Formula, Symmetry, System, Method, Remark, Result
ZrSiO₄, -, "interstitial Cl diffusion, zircon-type, 1- charge state", RPA+ on r²SCAN's orbitals, "In r2SCAN a form with the displaced host atom further from the guest, or the host further rearranged, lies up to 0.5 eV below the lowest compact form; this method missed its lab check", barrier height for migration in the [0 0 1] direction 0.05 eV
Ba₂AuGa₃, Fmmm, -, r2SCAN, -, elastic tensor component C44 17.6 GPa; elastic tensor component C55 20.5 GPa; elastic tensor component C66 19.4 GPa
AlNH2, Cm, on the lattice of GaNH2, HSE06+D3(BJ), -, calculated minimum direct energy gap 5.659 eV
DyAl₃Cl₁₂, P3₁12, -, HSE06, -, electronic contribution to the dielectric constant 2.46; refraction index 1.57; optical birefringence 0.017; reflectance in the transparent region below the gap 0.049; electronic dipole polarizability 36.8 Å³ per formula unit
LiF (001) (rock salt type)–RuAl (110) interface, -, -, r²SCAN+rVV10, -, film–substrate separation 2.73 Å
SrHfTe₃, Pnma, -, r²SCAN+rVV10, -, size of the Hf NMR quadrupolar coupling C_Q 676 MHz; max. NQR freq. (Hf) 145 MHz
Ba3In3Sn, C2/m, -, r2SCAN, -, Fermi-level DOS including spin-orbit effects 0.53 per eV per atom
MgCo₂Ge₂, I4/mmm, -, r2SCAN, -, shear modulus μ 41.6 GPa; E 112 GPa; Poisson's ratio ν 0.35; mass density 6.49 g cm⁻³; bulk modulus −V(∂P/∂V) 127 GPa; universal anisotropy index A^U 1.1
Sr2PtN2, I4/mmm, at 300 K, r2SCAN, -, frequency at 50% cumulative lattice thermal conductivity 67 cm^-1; frequency at 90% cumulative lattice thermal conductivity 133 cm^-1
KMgNiAtO6, P312, -, r²SCAN+U, -, maximum sphere-projected spin moment 1.70 μB
Mg3IrGa3Ge2, P-62m, -, r2SCAN, -, size of the Ga NMR quadrupolar coupling C_Q 23.2 MHz; max. NQR freq. (Ga) 12.8 MHz; EFG tensor eigenvalue V_zz for Ge -2.46 ×10²¹ V/m²; Ge-site field-gradient asymmetry parameter 0.00; size of the Ge NMR quadrupolar coupling C_Q 11.6 MHz; max. NQR freq. (Ge) 1.94 MHz
ZrₓSc₁₋ₓGe₂ (x = 0.75), Cmcm, disordered solid solution, r2SCAN, -, ⟨d_NN(Zr–Ge)⟩ 2.90 Å; ⟨d_NN(Sc–Ge)⟩ 2.89 Å
MnAlGe, Cm, -, r2SCAN, -, Mn 3d contribution to N(E_F) in states per eV per Mn atom 0.46; Al 3p contribution to N(E_F) in states per eV per Al atom 0.13; Ge 4s contribution to N(E_F) in states per eV per Ge atom 0.041; Ge 4p contribution to N(E_F) in states per eV per Ge atom 0.15
InGa₂TeSe₂, P3m1, +3.6% biaxial (0001) strain at constant perpendicular cell length, MACE-MPA-0+D3(BJ) (machine-learned potential), without LO-TO splitting, top zone-centre optical mode 253 cm^-1
Gd3Pd4Si4, Immm, -, r2SCAN, -, mass density 8.06 g cm⁻³; energy relative to competing phases 11 meV/atom; cohesive energy per atom 5.25 eV atom⁻¹; total density of states (TDOS) at E_F 0.54 per eV per atom
Ta₅Nb₆Pt, Immm, -, r2SCAN, -, bulk elastic modulus 198 GPa
CaScIrO₆(101̄2) slab, P3̄1c, "O-terminated, with O, O and O beneath", r2SCAN, -, specific surface energy 0.83 J m-2
V6C2N, P-31m, -, r2SCAN, -, ⟨q_Bader⟩(V) 0.94 e; ⟨q_Bader⟩(C) -1.90 e; ⟨q_Bader⟩(N) -1.83 e
SrIrPtAl₅, Imm2, -, r2SCAN, -, "width of the photon-energy range with hyperbolic dispersion 0.00 eV; mean ε2 over 800–2500 nm (interband only, no Drude term) 33"
Na₂LiSn₃N₃, P31m, -, r²SCAN+rVV10, -, shear modulus μ 33 GPa; E 84 GPa
Ca₃PdGa₃Sn₂, P6̄2m, -, r2SCAN, -, EFG tensor eigenvalue V_zz for Sn -25.5 ×10²¹ V/m²; Sn-site field-gradient asymmetry parameter 0.00
TiIrCu₂, P4/nmm, -, PBEsol, -, formation energy from the elements -0.30 eV atom⁻¹
ilmenite-type MgTiO₃, -, O vacancy (V_O), r²SCAN with HSE06 band edges, further charges may be stable, no-phonon line energy for hole trapping by the defect in charge state +1 3.61 eV; structural relaxation energy after a defect of charge +1 captures a hole 1.14 eV; average phonon energy ⟨ħω⟩ for hole trapping at a defect of charge +1 61 meV; lower limit on the Huang–Rhys factor for hole capture by a center of charge +1 18.6; classical barrier for nonradiative hole capture in charge state +1 1.34 eV; emission maximum assuming radiative hole capture by a center of charge +1 2.47 eV
Zr₂S, Pnnm, -, PBEsol, -, ρ_a(300 K) 170 μΩ·cm; 300 K resistivity in the b direction 140 μΩ·cm; ρ_c(300 K) 80 μΩ·cm